DFT results

Within r2SCAN+rVV10, Cr2TiTe4 (space group C2/m) is found to have a frequency-pressure slope of the highest phonon mode of 5.8 cm-1/GPa, a mode gamma of the highest-energy phonon of 1.39, a minimum Grüneisen coefficient of vibrational modes with wavenumbers of at least 50 cm-1 of 0.3 and a B of 58 GPa.
Within r2SCAN, Nb4GaC3 (space group P63/mmc) is found to have a frequency-pressure slope of the highest phonon mode of 3.1 cm-1/GPa, a mode gamma of the highest-energy phonon of 1.08, a minimum Grüneisen coefficient of vibrational modes with wavenumbers of at least 50 cm-1 of 1.08 and a B of 230 GPa.